Simulation summary

Task: estimate the MACE-MPA-0 (machine-learned potential) result for Sc5Zr3Mg6 (space group Amm2) (Amm2 order with 25% unlike pairs).
Answer: E − E(Amm2 order, 62% unlike pairs) 3.960 meV/atom